First-principles data

Q: What does DFT (PBEsol) give for orthorhombic CoMn (Amm2)?
A: The total magnetic moment per formula unit is 0.00 μB.

Q: What does r2SCAN meta-GGA give for LuMg3N3 (R-3)?
A: The total magnetic moment per formula unit is 0.00 μB.

Q: What does r2SCAN meta-GGA give for tetragonal BeCaO2 (I-42d)?
A: The net magnetic moment is 0.00 μB per formula unit.

Task: estimate the r²SCAN+rVV10 result for triclinic ZnC6O3NH14Cl (P-1).
Answer: total magnetic moment 0.00 μB per formula unit

Q: What does r2SCAN meta-GGA give for WReFeB6 (Pnma) (remark: the magnetic order is undecided)?
A: The net magnetic moment is 0.00 μB per formula unit.

Task: estimate the r²SCAN+SOC result for trigonal OsMn2C6As6 (P-31m) (remark: another spin order may be lower).
Answer: total spin moment 10.00 μB/formula unit

Q: What does DFT (PBE) give for hexagonal PdBaTe (P63/mmc)?
A: The magnetic moment is 0.00 μB/formula unit.

Q: What does HSE06 hybrid DFT give for Ga2ZrSe4 (P-6m2)?
A: The magnetic moment is 0.00 μB/formula unit.

Task: estimate the DFT (PBE) result for trigonal Ni4LiNaO6 (P-3m1) (remark: another spin order may be lower).
Answer: total spin moment per formula unit 6.0 μB

Task: estimate the r2SCAN meta-GGA result for orthorhombic Fe2Sr3O5 (Immm).
Answer: net moment per formula unit 0.00 μB

Q: What does r2SCAN meta-GGA give for tetragonal BeLi2GeSe4 (I-4)?
A: The net moment per formula unit is 0.00 μB.

Q: What does r2SCAN meta-GGA give for antiperovskite Mn4N (Pm-3m)?
A: The M_tot per f.u. is 14.05 μB.

Q: What does r²SCAN+rVV10 give for α-SnSe (Pnma)?
A: The net moment is 0.00 μB/formula unit.

Q: What does r²SCAN+rVV10 give for tetragonal ZnCd2MgSe4 (I-42m)?
A: The total magnetic moment per formula unit is 0.00 μB.

Task: estimate the HSE06+D3 result for GaTe4(NH2) (P1).
Answer: magnetic moment 0.00 μB per formula unit

Task: estimate the DFT (PBEsol) result for orthorhombic MnSrOTe (Cmcm) (remark: another spin order may be lower).
Answer: total magnetic moment per formula unit 3.70 μB